DFT results

Q: What does r2SCAN+rVV10 give for Cs<sub>2</sub>LaGaCl<sub>6</sub> in Fm-3m?
A: The average Cs Bader charge is 0.90 e, the average La Bader charge is 2.07 e, the average Ga Bader charge is 0.76 e and the average Cl Bader charge is -0.77 e.

Task: estimate the r2SCAN+DMFT at 600 K with a fixed double counting result for Co3Si5 in C2/m.
Answer: spectral weight on magnetic ions normalised to the total at the poorer edge of the DMFT energy gap, assigned 0 if there is no gap or a broad band sets it 0.00 %